{"formula": "MgFe5Rh6", "sg": "Immm", "xc": "r²SCAN", "convex hull distance ΔE_hull [meV atom⁻¹]": 0.0, "cohesive energy (E_coh) [eV atom⁻¹]": 5.11, "DOS at the Fermi level [per eV per atom]": 0.53, "unrenormalised electronic heat capacity coefficient [mJ/(mol K²)]": 15.0, "calculated density [g cm⁻³]": 9.38}
{"formula": "TiNbVIr", "sg": "F-43m", "xc": "r²SCAN", "convex hull distance ΔE_hull [meV atom⁻¹]": 86, "cohesive energy (E_coh) [eV atom⁻¹]": 6.23, "DOS at the Fermi level [per eV per atom]": 0.61, "unrenormalised electronic heat capacity coefficient [mJ/(mol K²)]": 5.76, "calculated density [g cm⁻³]": 10.68, "heat of formation with spin-orbit effects included [eV atom⁻¹]": -0.515}